First-principles data

Q: What does r2SCAN+rVV10 give for Br2 Hg1 Na2 O1 in Cmcm, No. 63?
A: The nearest-neighbour bond length d(Hg–O) is 2.02 Å, the nearest-neighbour bond length d(Na–O) is 2.29 Å and the nearest-neighbour bond length d(Na–Br) is 2.84 Å.

Task: estimate the r2SCAN+U+rVV10 result for HfTiCl6 in P-31c.
Answer: total magnetic moment per atom 0.00 μ_B/atom

Task: estimate the r²SCAN result for Ag1 In8 Li2 in P4/mmm, No. 123.
Answer: principal component of the electric field gradient at the lithium site 0.01 ×10²¹ V/m²

Task: estimate the r²SCAN result for Mo2 Nb1 V1 in Pmma, No. 51.
Answer: plasma frequency 7.15 eV, √⟨v_F²⟩ 7.04 ×10⁵ m/s, ρ0 × λ 7.32 ×10⁻¹⁶ Ω m², ħω_p,min 5.95 eV, maximum plasma frequency 7.93 eV and product of bulk resistivity and mean free path (ρ0λ) along the optimal axis 6.05 ×10⁻¹⁶ Ω m²

Task: estimate the r²SCAN result for the (10-12) surface of C3 Si1 Zr4 in P63/mmc, No. 194.
Answer: surface energy σ 2.30 J/m²

Task: estimate the r²SCAN result for Co5 Ga2 Mn1 in I4/mmm, No. 139.
Answer: largest site-resolved magnetic moment 3.26 Bohr magnetons, magnetization 1.31 T, magnitude of the spin polarization at the Fermi level 41 % and energy advantage of parallel spin alignment over the best alternative arrangement 5 meV per magnetic atom

Q: What does r²SCAN give for a neutral C vacancy in Ti7TaC8 in Fm-3m (site 8c at 0.25 0.25 0.25, C-rich)?
A: The formation energy before relaxation is 1.55 eV and the change in total magnetic moment is 0.0 Bohr magnetons.

Task: estimate the r2SCAN+D3(BJ) result for Bi2 Fr2 Ga2 O1 in C2/m, No. 12 (remark: doubtful: the gap is so narrow that the bands may be inverted).
Answer: mh* (harmonic average over directions) 0.968 m_e

Task: estimate the r2SCAN with spin–orbit coupling result for Cr2 Ni5 Rh5 in C2/m, No. 12.
Answer: magnetic anisotropy constant K 1.34 MJ/m³ and magneto-crystalline anisotropy energy E_MCA 0.18 meV per magnetic atom

Task: estimate the r²SCAN result for the (100) surface of Co4 Fe3 Ga1 in P4/mmm, No. 123 (outermost layer Fe2Co2, subsurface FeCo2Ga).
Answer: work function φ 4.99 eV

Q: What does r²SCAN give for Zr2V3Ir in R-3m?
A: The softest optical mode frequency at q = 0 (negative if unstable) is 149.0 cm^-1.

Task: estimate the r²SCAN result for Ga5O7(OH) in P63mc.
Answer: F_vib(50 K) 89 meV/atom, F_vib(100 K) 88 meV/atom, F_vib(200 K) 82 meV/atom, F_vib(298 K) 69 meV/atom, F_vib(600 K) -4 meV/atom and F_vib(1000 K) -155 meV/atom

Q: What does r²SCAN give for In3 Rh9 Si2 Y3 in P-62m, No. 189?
A: The nearest-neighbour bond length d(Rh–Si) is 2.39 Å, the nearest-neighbour bond length d(Rh–In) is 2.71 Å and the nearest-neighbour bond length d(Y–Rh) is 2.84 Å.

Task: estimate the r²SCAN result for Ga2 Ho3 Mn3 Si1 in P-62m, No. 189.
Answer: net magnetisation without the 4f contribution 0.00 μB per formula unit

Q: What does r2SCAN+rVV10 give for In1 Rb1 Te2 in I4/mcm, No. 140 (absolute temperature 300 K)?
A: The force from third-order IFCs as % of that from second-order IFCs at classical thermal displacements is 23, the four-phonon percentage of the total scattering rate of heat-carrying phonons is 13 and the percent of lattice heat conduction due to interband phonon tunneling is 5.

Task: estimate the HSE result for a (100) film of Y2GaSi2 (about 8 Å thick (on the ordered crystal's own axes), with La for the outermost Y).
Answer: work function φ 2.91 eV

Task: estimate the r²SCAN result for Ru1 Ta5 W4 in P4/mmm, No. 123.
Answer: mean atoms-in-molecules (AIM) basin volume for Ta 14.4 Å³, mean atoms-in-molecules (AIM) basin volume for W 18.7 Å³ and mean atoms-in-molecules (AIM) basin volume for Ru 18.9 Å³

Task: estimate the r2SCAN+rVV10 and r2SCAN result for Se1 Sr6 Te5 in C2/m, No. 12.
Answer: hole Fröhlich parameter αh 1.76, polaron binding energy Ep (holes) 38 meV, hole polaron effective mass 0.84 m_e and mean energy of the longitudinal polar phonons 21 meV

Task: estimate the r2SCAN+rVV10 result for Nb(110) deposited on NbB(010) (CrB type) (remark: this method failed its lab check).
Answer: work of separation W_sep 4.33 J/m², metal–substrate work of adhesion Wa (not exceeding 2σ_metal) 4.33 J/m² and θc 42 deg

Q: What does r²SCAN give for neodymium gallium borate in R32, No. 155?
A: The NLO coefficient d_powder is 1.53 pm/V, the d_max for E(2ω) ∥ E(ω) is 2.22 pm/V and the Miller coefficient is 0.115 pm/V.

Task: estimate the r2SCAN+rVV10 result for Tl2CaNpS4 in P2/m.
Answer: Tl 6s orbital occupancy per atom 1.9, occupied Tl 6s band centre relative to the VBM -4.40 eV, Tl 6p orbital occupancy per atom 0.9, Np 6d orbital occupancy per atom 2.3, Np 5f orbital occupancy per atom 3.9 and occupied Np 5f band centre relative to the VBM -1.05 eV

Task: estimate the r2SCAN+rVV10 result for the (001) surface of Zn2SnSe4 in I-42m (ending in half a plane of Sn over 2 Se).
Answer: calculated energy gap at the surface 1.43 eV

Task: estimate the r2SCAN+rVV10 result for Br5 Ca1 Ge1 Na1 in C2/c, No. 15.
Answer: nearest-neighbour bond length d(Ge–Br) 2.53 Å, nearest-neighbour bond length d(Ca–Br) 2.85 Å and nearest-neighbour bond length d(Na–Br) 2.94 Å

Q: What does r2SCAN shifted to the HSE06 gap with spin–orbit coupling give for Au1 K5 O2 Po1 in P4/mmm, No. 123?
A: The refractive index for 589 nm light polarised normal to the c axis is 1.93 and the refractive index at 589 nm for light polarized along c is 2.12.